DFT results

Calculations on KOPaS2 [#123] with DFT (r2SCAN) yield a r²SCAN bandgap excluding SOC of 1.67 eV.
Calculations on AgCl5GaNa [#15] with DFT (r2SCAN) yield a r²SCAN bandgap excluding SOC of 3.63 eV.
Calculations on orthorhombic perovskite sodium magnesium hydride with DFT (r2SCAN) yield a r²SCAN bandgap excluding SOC of 4.14 eV.
Calculations on ordered In0.25Al0.75As [#215] with DFT (r2SCAN) yield a r²SCAN bandgap excluding SOC of 1.88 eV.
Calculations on AsCuSe2 [#62] with DFT (r2SCAN) yield a r²SCAN bandgap excluding SOC of 0.34 eV.
With DFT (r2SCAN), we obtain for C12H14N2O3S3 [#2] a r²SCAN bandgap excluding SOC of 2.70 eV.
With DFT (r2SCAN), we obtain for IrPSe [#31] a r²SCAN bandgap excluding SOC of 1.02 eV.
Calculations on C4H5N5O4 [#7] with DFT (r2SCAN) yield a r²SCAN bandgap excluding SOC of 1.76 eV.